When tetragonal Re4YBaP4 (P4/mmm, #123) (at 3 gigapascals) is calculated with r2SCAN+rVV10, the average DOS within approximately ±0.2 eV of the Fermi level is 0.501 states/eV per atom. When hexagonal GaCdGd (P6_3/mmc, #194) is calculated with GGA-PBEsol, the average DOS within approximately ±0.2 eV of the Fermi level is 0.541 states/eV per atom, the spin polarisation near the Fermi level is -22.78 % and the maximum site-projected spin moment is 6.905 μ_B. When monoclinic AlCoSi (P2_1/m, #11) is calculated with GGA-PBEsol, the average DOS within approximately ±0.2 eV of the Fermi level is 0.481 states/eV per atom, the VRH shear modulus G is 83.26 GPa, the Young's modulus (Voigt–Reuss–Hill average) is 211.5 GPa, the ν_VRH is 0.270, the polycrystalline longitudinal sound velocity is 7.474 km/s and the transverse sound velocity vt of the polycrystalline aggregate is 4.196 km/s. We ran HSE on tetragonal Sn4Fe (P4/mcc, #124) ((001) in-plane biaxial strain of +1.5%, no out-of-plane cell relaxation) (remark: doubtful) and found that its average DOS within approximately ±0.2 eV of the Fermi level is 0.134 states/eV per atom. When orthorhombic HfZrN2 (Pmma, #51) is calculated with GGA-PBEsol, the average DOS within approximately ±0.2 eV of the Fermi level is 0.265 states/eV per atom, the VRH shear modulus G is 164.4 GPa, the Young's modulus (Voigt–Reuss–Hill average) is 410.5 GPa, the ν_VRH is 0.248, the polycrystalline longitudinal sound velocity is 6.789 km/s and the transverse sound velocity vt of the polycrystalline aggregate is 3.928 km/s. We ran HSE on a rhombohedral Ti2CSb(11-20) slab (R-3m, #166) (8.0-Å-thick slab) and found that its average DOS within approximately ±0.2 eV of the Fermi level is 0.400 states/eV per atom. When Sb3Al2PAs4 (R3m) is calculated with LAK, the average DOS within approximately ±0.2 eV of the Fermi level is 0.325 states/eV per atom. We ran GGA-PBEsol on tetragonal Ni4Hf3 (I4/mmm, #139) (constrained to the Ti3Ni4 lattice) and found that its average DOS within approximately ±0.2 eV of the Fermi level is 0.660 states/eV per atom.